Calculated properties

Calculations on sinoite (Si2N2O) with PET-OMAD-S (machine-learned potential) yield a cell volume of 239.8 Å³ and a number of formula units Z of 4.
Calculations on hexagonal CrH (P6_3/mmc) with LAK yield a cell volume of 33.52 Å³, a number of formula units Z of 2 and a volume per atom of 8.380 Å³.
With MS0, we obtain for SrCuSi (I41md) a cell volume of 267.2 Å³ and a number of formula units Z of 4.
With DFT (LDA), we obtain for Ag2 Co1 Cu1 (R3m) a cell volume (hexagonal axes) of 162.1 Å³ and a number of formula units Z of 3.